We ran r2SCAN with HSE06 band edges on the S_{Ge} defect in GeS2 (germanium disulphide) [I-42d, No. 122] and found that its ZPL for capture of a valence-band hole (initial charge state -1) is 2.16 eV, its dFC (hole capture, initial charge state -1) is 0.85 eV, its mean phonon energy of the q → q + 1 hole-capture transition with q = -1 is 21 meV, its lower bound on the Huang–Rhys factor S for hole capture in charge state -1 is 40.7, its classical energy barrier for hole capture by multiphonon emission at charge -1 is 0.51 eV and its PL peak position for radiative hole capture by the -1 charge state is 1.32 eV.
We ran r2SCAN shifted to the HSE06 gap on Au2K2Rb2O [Immm, No. 71] and found that its static index of refraction (electronic only) is 2.09, its high-frequency relative permittivity is 4.38, its index of refraction at 589 nm is 2.48, its long-wavelength refractive-index anisotropy is 0.045, its refractive-index anisotropy at 589 nm is 0.260 and its lowest photon energy with direct absorption coefficient α_dir ≥ 1 μm⁻¹ is 1.95 eV.
We ran rev-vdW-DF2 on Au4SnSb [P4/mmm] and found that its V/N is 20.2 Å³/atom.
When niningerite (magnesium monosulfide) is calculated with r2SCAN, the ρ_calc is 2.66 g/cm³, the energy relative to competing phases is -842 meV per atom and the atomization energy per atom is 4.01 eV per atom. In the lab, MgS (Fm-3m) shows a density of 2.68 g/cm³ (pycnometry) and a cohesive energy of 739 kJ/mol (heats of formation).
When electrons in YAB (YAl3(BO3)4) [R32] is calculated with HSE06 + SOC, the largest ratio of power factor to scattering time at 300 K is 13 ×10¹⁰ W/(m K² s), the largest ratio of power factor to scattering time at 600 K is 16 ×10¹⁰ W/(m K² s) and the largest ratio of power factor to scattering time at 900 K is 15 ×10¹⁰ W/(m K² s).
We ran PBEsol on the Co2Mn(001) surface [Cmcm, No. 63] (t_film = 3.9 Å) and found that its WF is 5.24 eV.
We ran HSE06 on AlCr4CuSe8 [F-43m, No. 216] (uniaxially strained by -2% along [110]) and found that its magnetization M is 0.86 μB/atom.
We ran r2SCAN on Mg3GeN [Pm-3m] (remark: the magnetic order is undecided) and found that its magnetization M is 0.04 μB/atom.
We ran HSE06 on Y2SrSi3O10 [P-1, No. 2] and found that its calculated minimum direct energy gap is 6.95 eV and its calculated band gap with SOC is 6.82 eV.
When SnCo2FeN [P4/mmm, No. 123] is calculated with r2SCAN, the g(EF) is 0.27 per eV per atom.
When CmP3O9·3H2O [P-6, No. 174] is calculated with r2SCAN, the M_tot is 7 μB per formula unit and the μ_0M_s is 0.35 T.
We ran r2SCAN+rVV10 on monoclinic Bi2Se3O10(100) on ferroelectric orthorhombic zirconia(110) and found that its ideal work of separation is 0.978 J/m², its shortest interfacial contact distance is 1.72 Å and its interface dipole barrier is 1.26 eV.
When BaSm2O4 [Pnma] (at 300 K) is calculated with r2SCAN, the cubic-to-harmonic force ratio in percent at classical thermal displacements is 16, the % of heat-carrying phonon scattering from 4ph processes is 7 and the 100 × κC/(κP + κC) is 11.
We ran r2SCAN+rVV10 on GeS (germanium(II) sulfide) [P63mc, No. 186] (300 K) and found that its v_median of heat carriers along the axis of largest κ is 2.0 km s⁻¹ and its median lifetime of phonons carrying heat along the best-conducting direction is 4.8 ps.
We ran r2SCAN+rVV10 on C14H19NO3 [Cc, No. 9] and found that its hull distance is 135 meV per atom, its atomization energy per atom is 4.73 eV per atom and its ρ_calc is 1.35 g/cm³.
When InZn2PN4 [Pmn21, No. 31] is calculated with HISS, the calculated energy gap is 3.63 eV.
When NiMo4Ru [P3m1, No. 156] is calculated with PBEsol, the density of electronic states g(E) within roughly 0.2 eV on either side of the Fermi level is 0.960 states/eV per atom.
When In7P2As4Sb [R3m, No. 160] is calculated with PET-OMAD-S+D3(BJ) (machine-learned potential), the V/N is 27.4 Å³/atom.
When AuAg5Mg6 [Cmmm, No. 65] is calculated with r2SCAN, the real part ε1 of the complex permittivity for 633 nm light is -16 and the imaginary part of the dielectric function at 633 nm is 19.
We ran r2SCAN+rVV10 shifted to the HSE06 gap on IrAg2RbCl6 [R-3, No. 148] and found that its static index of refraction (electronic only) is 1.83, its high-frequency relative permittivity is 3.36, its index of refraction at 589 nm is 1.87, its long-wavelength refractive-index anisotropy is 0.060, its refractive-index anisotropy at 589 nm is 0.070 and its constringence is 29.
When Au8Al3 [R-3c] is calculated with r2SCAN (remark: metallic, and in good metals electrons carry most of the heat), the K/G is 3.84, the P-wave velocity VP is 3.60 km s⁻¹, the transverse acoustic velocity is 1.58 km s⁻¹, the Debye sound velocity vD is 1.79 km s⁻¹, the Debye temperature is 208 K and the minimum lattice thermal conductivity is 0.58 W/m-K.
When Ga5CuSe8 [P-42m, No. 111] is calculated with r2SCAN+rVV10, with faces that a learned potential relaxed and DFT didn't, the E_form of a 5 nm particle from MLFF-relaxed slabs not re-relaxed in DFT is -0.544 eV per atom.
We ran r2SCAN on CuSc4N3 [P63/mmc] and found that its V/N is 13.1 Å³/atom.
We ran r2SCAN+rVV10 on the Rb4AsBr3(20-1) surface [P21, No. 4] and found that its E_surf is 0.19 J/m².